{"formula": "ZrSn2Br8", "sg": "C2/m", "xc": "r²SCAN+rVV10", "energy above hull [meV/atom]": 45, "cohesive energy [eV/atom]": 3.38, "density [g/cm³]": 4.50, "formation energy with spin-orbit coupling [eV/atom]": -1.120}
{"formula": "V7Ge", "sg": "Pm-3", "xc": "DFT-r2SCAN", "nearest neighbours (V–V) [Å]": 2.31, "nearest neighbours (V–Ge) [Å]": 2.66}